Compound  Space group  Functional  Result
La$_2$Pd$_3$NiAl$_2$  P3m1, #156  PBEsol  unit-cell volume 156.7 Å³; number of formula units Z 1; volume per atom 19.58 Å³
Sc$_2$CS  P3m1, #156  PBE  volume of the conventional unit cell 80.09 Å³; number of atoms in the cell 4
AgSb3S6  C2/m  HISS  volume of the conventional unit cell 474.0 Å³; number of formula units Z 2; volume per atom 23.70 Å³
Na$_2$AcBiSe$_4$  P2/m, #10  HSE06  volume of the unit cell 230.4 Å³; number of atoms in the cell 8
SnTeH$_2$  R$\bar{3}$m, #166  optB88-vdW  volume of the unit cell (hexagonal axes, Z = 6) 409.5 Å³; volume per atom 17.06 Å³
LiTlGeF$_6$  P312, #149  HSE06  volume of the unit cell 144.0 Å³; number of atoms in the cell 9; volume per atom 15.99 Å³
Pt$_2$Si$_3$  P$\bar{3}$m1, #164  PBE  unit cell volume 81.52 Å³; number of atoms in the cell 5
Sn$_2$BO$_3$Br  P321, #150  AM05  cell volume (7 atoms) 136.6 Å³; volume per atom 19.51 Å³
MnRhNiGe  F$\bar{4}$3m, #216  PBE  volume of the conventional unit cell 212.7 Å³; number of formula units Z 4
AgPb2BiTe4  Cmmm  r2SCAN+rVV10  unit cell volume 507.0 Å³; number of atoms in the cell 16
CdGaSbTe  R3m  r2SCAN  volume of the unit cell (hexagonal axes) 382.4 Å³; number of formula units Z 3
Pb$_4$Hf$_2$Nb$_2$O$_{13}$  P1, #1  r2SCAN  unit-cell volume 310.4 Å³; number of formula units Z 1
SrCu2S2  I4/mmm  optPBE-vdW  conventional cell volume 183.6 Å³; number of atoms in the cell 10
MnGa$_4$O$_8$  C2/m, #12  r2SCAN+U  unit cell volume (Z = 2) 282.4 Å³
Sc$_4$HO$_2$  P$\bar{4}$2m, #111  r2SCAN+rVV10  unit cell volume 111.6 Å³; number of formula units Z 1; volume per atom 15.95 Å³
Lu$_3$P$_2$Se  P$\bar{3}$m1, #164  r2SCAN  conventional cell volume (Z = 1) 128.5 Å³